[HSE06] MgGd3O (space group Pm-3m) (remark: not the ground state): volume of the conventional unit cell = 118.0 Å³, number of formula units Z = 1
[r²SCAN] LuZr2N3 (space group I4/mmm): volume of the conventional unit cell = 148.4 Å³, number of atoms in the cell = 12
[r²SCAN] orthorhombic ScRu6Al5 (space group Immm): volume of the conventional unit cell = 331.0 Å³, number of atoms in the cell = 24
[r2SCAN+rVV10] Nb9O18I10 (space group C2/m): unit cell volume (148 atoms) = 3324 Å³
[r²SCAN] tetragonal La4YAu5 (space group P4/mmm): unit cell volume = 260.3 Å³, number of formula units Z = 1
[r²SCAN] cubic SrDy2O4 (space group Fd-3m): unit-cell volume (56 atoms) = 933.5 Å³, volume per atom = 16.67 Å³
[MACE-MPA-0 (machine-learned potential)] rhombohedral In2Al3As5 (space group R3m): unit cell volume (hexagonal axes) = 769.6 Å³, number of formula units Z = 3
[MACE-MPA-0 (machine-learned potential)] TaNbCo3Cu (space group R3m): unit cell volume (hexagonal axes) = 232.1 Å³, number of formula units Z = 3
[r²SCAN] matlockite-type BaFCl: cell volume (Z = 2) = 140.0 Å³
[r²SCAN] monoclinic GeCO2Cl (space group C2/m): unit cell volume (Z = 4) = 361.2 Å³
[PBEsol] rhombohedral CaInI3 (space group R3m): unit-cell volume (hexagonal axes, 15 atoms) = 683.1 Å³, volume per atom = 45.54 Å³
[r2SCAN+U] cubic Cs2CuCrF6 (space group Fm-3m): unit-cell volume = 626.8 Å³, number of formula units Z = 4
[r²SCAN] rhombohedral Ca3WO6 (space group R-3): cell volume V (hexagonal axes) = 840.0 Å³, number of formula units Z = 6
[PBEsol] tetragonal Mg2GeSiAs4 (space group I-4): unit cell volume (16 atoms) = 384.2 Å³
[r²SCAN] monoclinic Cs2H2As2O7 (space group C2/c): unit cell volume (52 atoms) = 895.4 Å³, volume per atom = 17.22 Å³
[PET-OMAD-S (machine-learned potential)] monoclinic Pb5Si3 (space group Cm): volume of the conventional unit cell (Z = 2) = 516.5 Å³